Compound & Symmetry & Case & Method & Remark & Result \\
\hline
NiIrZn & C2/m, No. 12 & 193Ir Mössbauer spectrum & DFT (r2SCAN) & - & chemical isomer shift of Ir relative to iridium metal 0.36 mm/s \\
Cd5HgS6 & P31m & - & hybrid DFT (HSE06) & - & calculated electronic band gap 1.90 eV \\
Ca3Pd2 & R-3, No. 148 & - & DFT (r2SCAN) & - & plasma frequency 2.7 eV; root-mean-square Fermi velocity 0.44 ×10⁶ m/s; total DOS at the Fermi level (both spins) 0.37 per eV per atom; λe-ph 0.13; electron–phonon transport coupling constant λtr 0.13; phonon energy at which the cumulative transport electron-phonon coupling reaches half its total 10 meV \\
gold(III) phosphate (AuPO4) & P4/n, No. 85 & - & r2SCAN+D4 & - & net magnetic moment μ 0.00 μB/atom \\
Ti11SnN11 & P4/mmm, No. 123 & - & DFT (r2SCAN) & - & density ρ 5.49 g/cm3; E_compound − E_competing phases 59 meV per atom; cohesive energy 6.47 eV/atom; DOS at the Fermi level 0.39 per eV per atom \\
Y3NiAlS7 & P63, No. 173 & - & DFT (r2SCAN) & - & in-plane (ab) electron effective mass 7.9 m_0; conduction-band effective mass along c 5.6 m_0 \\
Ti4SiC3 & R-3m, No. 166 & - & DFT (r2SCAN) & - & formation energy -0.90 eV/atom \\
NiVO3 & P-1 & (10-1) surface, ending in O over 2 O & r2SCAN+U & - & energy of filled surface states above the top of the valence band 0.23 eV; isotropic surface stress f (tensile positive) 0.9 N/m \\
Li2BaCd2Ge2 & R-3m, No. 166 & holes & r2SCAN + SOC & The undoped crystal's own electrons and holes change the coefficient by 10 μV/K or more up to 10²¹ per cm³ at 300 K, up to 10²¹ at 600 K and up to 10²¹ at 900 K, and the second set's often at heavier doping and lower temperature too. Those values, of which some even have their sign reversed, hang on the overlap, and on giving electrons and holes the same relaxation time. r2SCAN can close a real gap. HSE06 gives these bands no gap & thermopower S with 1e+18 carriers/cm³ at 600 K -15 μV K⁻¹; thermopower S with 1e+19 carriers/cm³ at 600 K -15 μV K⁻¹; thermopower S with 1e+20 carriers/cm³ at 600 K -14 μV K⁻¹; thermopower S with 1e+21 carriers/cm³ at 600 K -7 μV K⁻¹ \\
SrCoSi2 & Cmcm, No. 63 & - & DFT (r2SCAN) & - & Bader volume averaged over Sr sites 18.8 Å3; Bader volume averaged over Co sites 15.3 Å3; Bader volume averaged over Si sites 19.2 Å3 \\
Hg2ZnSe3 & P3m1, No. 156 & 2 GPa & DFT (PBEsol) & - & volumetric change -3.337 % \\
CuScHfSe4 & Imma, No. 74 & point defect Mg_Sc, at the chemical potential limit most favorable to the defect & r2SCAN with HSE06 band edges & - & formation energy at the VBM for charge state 0 0.69 eV; formation energy at the VBM for charge state -1 0.70 eV \\
NiVO4 & C2/c, No. 15 & - & DFT (r2SCAN) & - & net magnetic moment μ 0.00 μB/atom \\
CuScS2 & P3m1, No. 156 & - & DFT (r2SCAN) & - & mean on-site force constant Φii of Cu 64 N/m; mean on-site force constant Φii of Sc 123 N/m; mean on-site force constant Φii of S 139 N/m \\
Cr2Th3N6 & I4/mmm & - & DFT (r2SCAN) & - & formation energy -1.48 eV/atom \\
Sc2MgTi & P4/mmm, No. 123 & - & DFT (r2SCAN) & - & absolute value of the nuclear quadrupole coupling constant of magnesium 2.04 MHz; Mg NQR frequency ν_NQR (highest line) 0.613 MHz; titanium electric field gradient (Vzz) 1.41 ×10²¹ V/m²; ηQ(Ti) 0.00; absolute value of the nuclear quadrupole coupling constant of titanium 8.43 MHz; Ti NQR frequency ν_NQR (highest line) 1.81 MHz \\
NiGa2TeO6 & C2/c, No. 15 & - & r2SCAN+U & - & me* 2.40 m_0 \\
Ta2CrFe & Fm-3m, No. 225 & ε_biax = +3% in the (001) plane, all other strains zero & DFT (PBEsol) & - & min. optical phonon freq. at Γ (imag. as negative) 147.4 cm^-1 \\
MnPd8Sb2 & Imm2 & - & DFT (r2SCAN) & - & net magnetic moment μ 0.00 μB/atom \\
magnesium gallium selenide (MgGa2Se4) & R-3m, No. 166 & - & r2SCAN+rVV10 & - & ⟨q_Bader⟩(Mg) 1.68 e; ⟨q_Bader⟩(Ga) 1.08 e; ⟨q_Bader⟩(Se) -0.96 e \\
V2FeRh5 & Pbam, No. 55 & - & DFT (r2SCAN) & - & net magnetic moment μ 0.00 μB/atom \\
Fe4Pt4Ni & I4/mmm, No. 139 & - & OFR2 & - & density of electronic states g(E) within roughly 0.2 eV on either side of the Fermi level 0.977 states/eV per atom; near-EF spin polarization -55.30 %; largest on-site spin moment 2.912 Bohr magnetons \\
V3C2 & Cmcm, No. 63 & point defect Fe_V (4-fold site), site fraction 1/18 & vdW-DF-cx & doubtful: it includes the strain energy of another functional's geometry & energy of substitution 1.29 eV \\
RuAl(110)/Si-terminated W5Si3(110) stack & - & - & r2SCAN+rVV10 & this method failed its lab check & W_sep 4.01 J/m^2; adhesion work (no more than twice the surface energy of the metal) 4.01 J/m^2; contact angle (CA) 61 ° \\
(131) Zr3GeO surface & Cmcm, No. 63 & - & DFT (r2SCAN) & - & surface energy γ 1.68 J/m^2 \\
Ca5Sb3F & I4/mcm, No. 140 & - & r2SCAN + SOC & The undoped crystal's own electrons and holes change the coefficient by 10 μV/K or more up to 10¹⁹ per cm³ at 900 K, and the second set's often at heavier doping and lower temperature too. Those values hang on the gap, and on giving electrons and holes the same relaxation time. r2SCAN usually makes a gap too narrow. HSE06 gives these bands a gap of 0.81 eV & intrinsic σ/τ at 600 K 0.011 ×10¹⁸ per Ω m s; intrinsic σ/τ at 900 K 0.16 ×10¹⁸ per Ω m s \\
Zr2Au4Al3 & Cmce & - & DFT (r2SCAN) & - & zirconium electric field gradient (Vzz) 5.84 ×10²¹ V/m²; ηQ(Zr) 0.37; absolute value of the nuclear quadrupole coupling constant of zirconium 24.9 MHz; Zr NQR frequency ν_NQR (highest line) 7.27 MHz \\
La2CI2 & P-3m1, No. 164 & with the lattice vectors of Y2CI2 & HSE12s & - & calculated smallest direct gap 0.653 eV \\
CrB-type tungsten monoboride & - & - & PET-OMat-S (machine-learned potential) & - & min. optical phonon freq. at Γ (imag. as negative) 150.8 cm^-1 \\
Sc3Ga5O12 & Ia-3d & - & DFT (r2SCAN) & - & per-axis rms displacement of Sc atoms from equilibrium at 298 K 0.075 angstrom; per-axis rms displacement of Ga atoms from equilibrium at 298 K 0.063 angstrom; per-axis rms displacement of O atoms from equilibrium at 298 K 0.077 angstrom \\
CaMnSi2O6 & R-3, No. 148 & -1% axial strain in the [11-20] direction & hybrid DFT (HSE06) & - & min. optical phonon freq. at Γ (imag. as negative) 137.4 cm^-1 \\
Fe6Ge2B & P-62m, No. 189 & - & r2SCAN, with independent particles & - & extinction coefficient k of the film at 365 nm 2.61; index of refraction of the film at 365 nm 2.31 \\